Calculated properties

Formula	Space group	Theory	Remark	Magnetic moment [μB/formula unit]
Mg3BN3	#185	HSE06 hybrid DFT	-	0.00
CsZr12Sb8N8	#166	r2SCAN meta-GGA	-	0.00
cubic K2SnBr6	#225	vdW-DF3-opt2	-	0.00
Hf3Nb2GaSn3	P63/mcm	r2SCAN meta-GGA	-	0.00
BaMn2Sn2	#139	r2SCAN+rVV10	-	0.00
Ca2SnSe4	#227	r2SCAN meta-GGA	-	0.00
LiMoP2O8	#14	DFT (PBEsol)	another spin order may be lower	1.00
Ba(OH)I	#160	r2SCAN meta-GGA	-	0.00
DyBiBr6	#5	rev-vdW-DF2	4f moments left out	0.00
TmNiBeSi	Cmcm	DFT (PBE)	4f moments left out	0.00
BaCu2O4	#69	HSE06 hybrid DFT	-	0.00
CeSn3	Pm-3m	r2SCAN meta-GGA	-	1.05